{"compound": "intermetallic Y5Ru4Sn", "space_group": "P4/mmm, tetragonal", "system": "99Ru Mössbauer resonance", "method": "r2SCAN", "average Mössbauer isomer shift (IS) referenced to ruthenium metal [mm/s]": -0.18}